| compound | symmetry | system | theory | remark | result |
|---|---|---|---|---|---|
| Li₂Ta₇C₆N₂ | P3̄m1 | - | DFT-r2SCAN | - | Wulff shape flatness 4.65; dominant facet family's share of the equilibrium crystal shape (ECS) area 70 %; weighted surface energy of the Wulff shape 0.85 J/m²; formation energy ΔE_f for a 5 nm crystallite -0.665 eV atom⁻¹; sphericity of the Wulff shape 0.61 |
| sodium silver thorium telluride (Na₂Ag₂ThTe₄) | C2/m | - | r2SCAN+rVV10 | - | DOS-weighted average of E − E_VBM over occupied Te 5s states -10.92 eV; Te 5p PDOS per atom integrated over occupied states 4.7; DOS-weighted average of E − E_VBM over occupied Te 5p states -2.39 eV |
| yttrium iridium zinc germanide (Y₂Ir₄ZnGe₃) | P4̄m2 | - | DFT-r2SCAN | - | average atomic basin volume of yttrium from Bader analysis 15.0 Å^3; average atomic basin volume of iridium from Bader analysis 22.6 Å^3; average atomic basin volume of zinc from Bader analysis 12.5 Å^3; average atomic basin volume of germanium from Bader analysis 14.5 Å^3 |
| ScInTe3 | Cmc21 | holes | r2SCAN with spin–orbit coupling | The undoped crystal's own electrons and holes change the coefficient by 10 μV/K or more up to 10¹⁸ per cm³ at 600 K and up to 10¹⁹ at 900 K, and the second set's often at heavier doping and lower temperature too. Those values hang on the gap, and on giving electrons and holes the same relaxation time. r2SCAN usually makes a gap too narrow. HSE06 gives these bands a gap of 0.86 eV | S at carrier concentration 1e+18 cm⁻³ and T = 300 K 366 uV/K; S at carrier concentration 1e+19 cm⁻³ and T = 300 K 183 uV/K; S at carrier concentration 1e+20 cm⁻³ and T = 300 K 76 uV/K; S at carrier concentration 1e+21 cm⁻³ and T = 300 K 19 uV/K |
| CaCr(PO₄)₂ | C2/m | (1 0 0) facet, top layer O, then O, from the bulk band edges | DFT-HSE06 | - | CBM depth below vacuum 6.96 eV |
| wolframite-type zinc tungsten oxide | - | - | vdW-DF-cx | - | longitudinal sound velocity 5.39 km/s; transverse sound velocity v_t 2.65 km/s; Θ_D 396 K |
| cerium chromium titanium oxide (CeCrTiO₆) | P4₂nm | - | r2SCAN+U | - | volume 11.7 A^3/atom |
| Cd₆Te₅Se | Cm | +0.75% (010) biaxial strain | MACE-MPA-0 (machine-learned potential) | - | total energy per atom referenced to zero strain 0.673 meV per atom; mean biaxial stress (tension positive) 0.406 GPa |
| francium lanthanum mercury sulfide (FrLaHgS₃) | Cmcm | - | r2SCAN+rVV10 | - | zz component of the Fr electric-field-gradient tensor in its principal axis system 11.8 ×10²¹ V/m²; zz component of the La electric-field-gradient tensor in its principal axis system -4.26 ×10²¹ V/m²; asymmetry parameter of the electric field gradient at La 0.70; magnitude of C_Q(La) 21.2 MHz; highest-frequency La NQR line 4.31 MHz |
| AuZnSb | F-43m | - | DFT-r2SCAN | - | E_form -0.08 eV atom⁻¹ |
| non-crystalline zirconium lanthanum aluminum silicon oxide (Zr₀.₃₇La₀.₃₁Al₀.₂₅Si₀.₀₇O₁.₇₂) | - | - | r2SCAN+rVV10 | a learned potential made the glass | average Born effective charge of Al 2.83 e; average Born effective charge of La 4.15 e; average Born effective charge of O -2.34 e; average Born effective charge of Si 3.32 e; average Born effective charge of Zr 4.83 e |
| yttrium scandium zirconium antimonide (Y₂ScZrSb₂) | Immm | - | r2SCAN+rVV10 | - | Zr spin moment magnitude (with SOC) 0.92 μ_B |
| Ni(VO)₂(PO₄)₂·4H₂O | I4/m | - | r2SCAN+U | - | highest phonon frequency ω_max 3613 cm⁻¹; zone-center wavenumber ν_LO of the highest longitudinal mode 3613 cm⁻¹; mean phonon frequency 838 cm⁻¹; first-moment Debye temperature 1609 K; largest phonon band gap 1829 cm⁻¹; zero-point vibrational energy 155.9 meV per atom |
| thallium cerium magnesium chloride (TlCeMgCl₆) | P3̄1c | - | r2SCAN+U | - | E_form -2.16 eV atom⁻¹ |
| ZrGeSe₃S | Cmc2₁ | - | r2SCAN+rVV10 | - | r.m.s. amplitude of vibration of zirconium parallel to the a axis at 298 K 0.072 angstrom; r.m.s. amplitude of vibration of zirconium parallel to the b axis at 298 K 0.100 angstrom; √⟨u_c²⟩ of Zr at 298 K 0.091 angstrom; r.m.s. amplitude of vibration of germanium parallel to the a axis at 298 K 0.090 angstrom; r.m.s. amplitude of vibration of germanium parallel to the b axis at 298 K 0.114 angstrom; √⟨u_c²⟩ of Ge at 298 K 0.095 angstrom |
| zirconium tantalum oxide (ZrTaO₄) | P2₁/c | - | DFT-r2SCAN | - | magnetisation μ_0M 0.084 T; degree of spin polarisation at the Fermi energy 33 % |
| Pb₈O₅(AsO₄)₂ | C2/m | - | DFT-HSE06 | - | calculated VBM–CBM gap 3.14 eV |
| CaCuGe2O6 | P21/c | - | r2SCAN+U | - | total magnetic moment per atom 0.00 μB per atom |
| Y₄SnBi₂ intermetallic | I4̄2d | - | r2SCAN+rVV10 | - | Bi 6s PDOS per atom integrated over occupied states 1.6; occupied Bi 6s band center relative to the Fermi level -11.39 eV; Bi 6p PDOS per atom integrated over occupied states 3.8; occupied Bi 6p band center relative to the Fermi level -2.95 eV |
| HfMoIr₆ intermetallic | P4/mmm | - | DFT-r2SCAN | - | E_form -0.61 eV atom⁻¹ |
| SnGe₄Te₄Se | R3m | - | r2SCAN and r2SCAN+rVV10 | - | static dielectric constant 84.2 |
| actinium rhodium silicide (Ac₂RhSi₃) | Fmmm | - | DFT-r2SCAN | - | partial DOS of Ac 6d states at E_F per eV and Ac atom 0.36; partial DOS of Ac 5f states at E_F per eV and Ac atom 0.048; partial DOS of Rh 4d states at E_F per eV and Rh atom 0.22; partial DOS of Si 3p states at E_F per eV and Si atom 0.17 |
| Ta2ON2 | Imm2 | - | DFT-r2SCAN | - | volume 11.4 A^3/atom |
| FeB₄ (iron tetraboride) | P6₃/mmc | - | DFT-r2SCAN | - | plasma frequency 4.25 eV; root-mean-square Fermi velocity 4.29 ×10⁵ m/s; product of electrical resistivity ρ and carrier mean free path λ 12.7 ×10⁻¹⁶ Ω m²; lowest plasma frequency ω_p 3.93 eV; highest plasma frequency ω_p in any direction 4.81 eV; resistivity–mean free path product along the best axis 11.0 ×10⁻¹⁶ Ω m² |